Simulation summary

tetragonal Zr8Rh [I4/mmm, No. 139] by DFT (r2SCAN) → electric field gradient Vzz at Rh 1.37 ×10²¹ V/m², asymmetry parameter of the electric field gradient at Rh 0.00
orthorhombic ScNiSi [Pnma, No. 62] by DFT (r2SCAN) → total magnetic moment per atom 0.0 μ_B/atom
monoclinic K2SrNpSe4 [P2/m, No. 10] by r²SCAN+rVV10 → convex hull distance ΔE_hull 9 meV atom⁻¹, E_coh 4.25 eV per atom, density 4.86 g cm⁻³, formation energy with SOC -1.809 eV per atom
(100) orthorhombic PdAu2Al6 surface [Immm, No. 71], 4.2 Å thick by r²SCAN+SOC → theoretical band-gap energy 0.0 eV